Simulation summary

Compound, Space group, Method, States at the Fermi level [per eV per atom]
Mg2ZrAu3, P4/mmm, DFT (r2SCAN), 0.42